First-principles data

DFT (r2SCAN) gives hexagonal Zr-Os compound ZrOs₂ (P6₃/mmc) an adsorption energy of O by r2SCAN of -2.739 eV.